Simulation summary

Q: What does r2SCAN give for SrLa2Ag2Al7 [R-3m]?
A: The interband part of Im ε(ω) at a photon energy of 3 eV is 14 and the interband part of Im ε(ω) at a photon energy of 5 eV is 6.4.

Q: What does r2SCAN's bands fitted to HSE06's (with spin-orbit coupling) give for SrBi2Se4 [R-3m]?
A: The HSE06+SOC band gap of the bands used is 0.39 eV.

Task: estimate the r2SCAN result for Sr₂MgAg₂ [P4/mbm].
Answer: mean Sr Bader volume 21.9 Å³, mean Mg Bader volume 25.9 Å³ and mean Ag Bader volume 39.5 Å³

Task: estimate the PBEsol result for Ba₂SrSnSe₃S [Pm].
Answer: lowest optical phonon frequency at Γ (imaginary shown as negative) 42.14 cm-1